Simulation summary

Li2TlNbO4 [I-42m] by DFT (r2SCAN) -> volume of the conventional unit cell 225.5 Å³, number of formula units Z 2
VCo2Zn [I4/mmm] by PET-OMat-S (machine-learned potential) -> volume of the conventional unit cell 93.45 Å³, number of atoms in the cell 8, volume per atom 11.68 Å³
Na4SnS4 [P-421c] by PET-OMat-S (machine-learned potential) -> volume of the conventional unit cell 442.2 Å³, number of atoms in the cell 18
cubic double perovskite barium zinc tungstate by AM05 -> volume of the conventional unit cell 532.0 Å³, number of atoms in the cell 40, volume per atom 13.30 Å³
AsB₂Sb [R3m] by RPBE -> volume of the conventional unit cell (hexagonal axes, 12 atoms) 198.4 Å³
Rb4IrO4 [C2/m] by DFT (r2SCAN) -> volume of the conventional unit cell (Z = 2) 385.9 Å³, volume per atom 21.44 Å³
Cd₂Hg₄SSe₅ [Cm] by AM05 -> volume of the conventional unit cell (24 atoms) 671.5 Å³
wurtzite mercuric telluride [P6₃mc] by WC -> volume of the conventional unit cell (Z = 2) 139.7 Å³, volume per atom 34.93 Å³